First-principles data

* C6H14N4O2 in C2/c: r2SCAN+rVV10 electron effective mass along [010] 3.4 m₀, electron effective mass along an axis tilted 14 degrees from [10−1] 5.5 m₀, electron effective mass along an axis tilted 3 degrees from [101] 9.3 m₀
* B3N3H6Cl6 in Pnma: r2SCAN+rVV10 electron effective mass along [010] 0.75 m₀, electron mass parallel to the a-axis 0.99 m₀, electron effective mass along [001] 1.3 m₀
* Ba6Nb2O11 in P1: r²SCAN electron effective mass at 30° from the normal to the ac plane 1.1 m₀, electron mass 30° off the a-axis 2.9 m₀, electron mass 5° off the ab-plane normal 31 m₀
* β-K2Hg3Ge2S8: r2SCAN+rVV10 electron effective mass along an axis tilted 2 degrees from [101] 0.27 m₀, electron effective mass along an axis tilted 2 degrees from [10−1] 0.41 m₀, electron effective mass along [010] 0.74 m₀
* MgGa2TeSe6 in C2/c: r2SCAN+rVV10 electron effective mass along [010] 0.27 m₀, electron effective mass along an axis tilted 12 degrees from [10−1] 0.62 m₀, electron effective mass along an axis tilted 22 degrees from [101] 1.6 m₀
* ordered Cs1.5Li0.5PaSe3 in C2/m: r2SCAN+rVV10 electron effective mass in a direction tilted 16 degrees from the c axis 1.8 m₀, effective electron mass at 16° to the a* axis 2.1 m₀, electron effective mass along [010] 2.4 m₀
* ordered K1.5Na0.5TlBr3 in C2/m: r2SCAN+rVV10 electron mass 2° off the a-axis 0.45 m₀, electron effective mass along [010] 0.46 m₀, electron mass 2° off the ab-plane normal 1.3 m₀
* ZnPdF4 in C2/c: r²SCAN electron effective mass in a direction tilted 3 degrees from the c axis 3.9 m₀, effective electron mass at 3° to the a* axis 7.1 m₀
* Bi2MgF12 in P-1: r2SCAN+rVV10 electron effective mass at 3° from the normal to the ac plane 0.94 m₀, electron effective mass along an axis tilted 5 degrees from [10−1] 0.99 m₀, electron mass 25° off the a-axis 1.1 m₀
* Mg2Ga2S5 in P-3m1: r2SCAN+rVV10 me* (∥ ab) 0.20 m₀, electron effective mass along [001] 0.48 m₀
* Cs3Ag2ScCl8 in P-3m1: r2SCAN+rVV10 me* (∥ ab) 13 m₀
* NbWO4 in Cmmm: r2SCAN+U electron effective mass along [010] 0.49 m₀, electron effective mass along [001] 0.79 m₀, electron mass parallel to the a-axis 32 m₀
* YAuS2 in P6_3/mmc: r2SCAN+rVV10 me* (∥ ab) 0.86 m₀, electron effective mass along [001] 0.35 m₀
* tritin tetroxide in P4_2/mbc: r²SCAN me* (∥ ab) 0.33 m₀, electron effective mass along [001] 0.40 m₀
* Rb2KMnO4 in Imm2: r2SCAN+U electron effective mass along [010] 4.1 m₀, electron mass parallel to the a-axis 6.6 m₀, electron effective mass along [001] 9.1 m₀
* lead selenide in I4/mmm: r2SCAN+rVV10 me* (∥ ab) 2.8 m₀, electron effective mass along [001] 0.10 m₀ [expt.: PbSe (Fm-3m): electron mass = 0.3 m_e (density-of-states); PbSe (NaCl type, Fm-3m): electron mass = 0.3 m_e (300 K, density-of-states)]